{"formula": "monoclinic RbKAgAs", "sg": "P21/m", "xc": "PBEsol", "unit-cell volume (Z = 2) [Å³]": 243.5}
{"formula": "tetragonal Cs4KCuO2Te", "sg": "P4/mmm", "xc": "LAK", "unit-cell volume [Å³]": 335.2, "number of atoms in the cell": 9}
{"formula": "CuCd2Sn3O6", "sg": "P4mm", "xc": "r2SCAN+rVV10", "unit-cell volume [Å³]": 193.2, "number of atoms in the cell": 12, "volume per atom [Å³]": 16.10}
{"formula": "trigonal Bi6SeTe8", "sg": "P3m1", "xc": "rev-vdW-DF2", "unit-cell volume (15 atoms) [Å³]": 510.5}
{"formula": "tetragonal TbNiSb2", "sg": "P4/nmm", "xc": "r²SCAN", "unit-cell volume (8 atoms) [Å³]": 178.3}
{"formula": "LaBiOSe2", "sg": "P4/nmm", "xc": "r2SCAN+rVV10", "unit-cell volume [Å³]": 249.1, "number of atoms in the cell": 10}
{"formula": "monoclinic LiFeV2O7", "sg": "C2", "xc": "r2SCAN+U", "unit-cell volume (Z = 2) [Å³]": 266.2, "volume per atom [Å³]": 12.10}
{"formula": "tetragonal UPt2GaSi", "sg": "P4/nmm", "xc": "PBEsol", "unit-cell volume (10 atoms) [Å³]": 172.6}
{"formula": "triclinic MgZn4S4Te", "sg": "P1", "xc": "LDA", "unit-cell volume [Å³]": 209.4, "number of atoms in the cell": 10}
{"formula": "MgCd5Te6", "sg": "Pm", "xc": "HSE06", "unit-cell volume (12 atoms) [Å³]": 421.0}
{"formula": "cubic Ti3Ru", "sg": "Fm-3m", "xc": "PBEsol", "unit-cell volume [Å³]": 239.7, "number of formula units Z": 4}
{"formula": "triclinic Ti5Mo", "sg": "P-1", "xc": "OFR2", "unit-cell volume [Å³]": 99.13, "number of formula units Z": 1}